Computed values

low quartz (SiO2) / HSE06+BSE / lowest direct exciton binding energy: 1.159 eV / refractive index at 589 nm including excitonic effects: 1.607; vs expt.: exciton binding energy = 0.6 eV (α-quartz, single crystal, approximate, absorption edge minus first exciton peak), refractive index = 1.54 (quartz, at 633 nm)